DFT results

## cubic ZrIr3B (Pm-3m)
r²SCAN results
crystal density: 15.78 g/cm³
cohesive energy: 7.27 eV per atom
density of states at the Fermi level: 0.07 per eV per atom

## tetragonal CaNd3ON3 (P4/mmm)
r²SCAN results
crystal density: 6.68 g/cm³
signed distance to the hull of all other phases (positive above): 35 meV/atom